crystal & space group & functional & result \\
\hline
orthorhombic SnW$_5$ & Cmmm & PET-MAD-S 1.6 (machine-learned potential) & volume of the unit cell (12 atoms) 198.0 Å³ \\
tetragonal CaFeP$_2$Ru & I-4m2 & WC & volume of the unit cell 149.7 Å³; number of formula units Z 2; volume per atom 14.97 Å³ \\
CuC2N3 & Cmcm & rVV10 & volume of the unit cell (24 atoms) 320.0 Å³; volume per atom 13.33 Å³ \\
tetragonal As$_4$CoFe$_4$ & I4/m & DFT (r2SCAN) & volume of the unit cell (18 atoms) 240.8 Å³ \\
monoclinic ordered CuInS$_{0.5}$Te$_{1.5}$ & C2 & DFT (PBEsol) & volume of the unit cell 433.7 Å³; number of atoms in the cell 16; volume per atom 27.10 Å³ \\
orthorhombic Li$_3$O$_4$Rh & Cmmm & hybrid DFT (HSE06) & volume of the unit cell 139.9 Å³; number of formula units Z 2 \\
rhombohedral Mo$_3$N$_2$ & R-3c & PET-OMAD-S (machine-learned potential) & volume of the unit cell (hexagonal axes, 30 atoms) 331.8 Å³; volume per atom 11.06 Å³ \\
orthorhombic La$_2$NiS$_5$Ti & Cmc2$_1$ & DFT (r2SCAN) & volume of the unit cell 727.9 Å³; number of atoms in the cell 36 \\
tetragonal AlC$_2$Zr & P4/mmm & DFT (LDA) & volume of the unit cell (4 atoms) 45.04 Å³ \\
Zr2In & P63/mmc & hybrid DFT (HSE06) & volume of the unit cell 133.6 Å³; number of formula units Z 2 \\
KIn4I5 & I4/m & DFT (LDA) & volume of the unit cell (Z = 2) 767.7 Å³ \\
tetragonal GaPt$_2$Sc & P4/mmm & DFT (r2SCAN) & volume of the unit cell 65.19 Å³; number of formula units Z 1; volume per atom 16.30 Å³ \\